Simulation summary

Q: What does DFT-r2SCAN give for the iron cobalt aluminum carbide FeCo₂AlC [P4/mmm]?
A: The formation energy per atom is -0.08 eV atom⁻¹.

Task: estimate the DFT-r2SCAN result for FeSn2Ge [P-3m1].
Answer: formation energy per atom 0.05 eV atom⁻¹

Q: What does PET-OMat-S (machine-learned potential) give for AlBr₂I [P6₃/mmc]?
A: The formation energy per atom is -0.52 eV atom⁻¹.

Q: What does revTPSS give for the Ta-Ru-Fe compound TaRuFe₂ [P4/mmm]?
A: The formation energy per atom is -0.06 eV atom⁻¹.